TlIn (Fd-3m)
functional: DFT (PBE)
unit cell volume: 924.7 Å³
number of formula units Z: 16
volume per atom: 28.90 Å³

Ga3PAs2 (No. 186)
functional: PET-OMAD-S (machine-learned potential)
cell volume (12 atoms): 261.7 Å³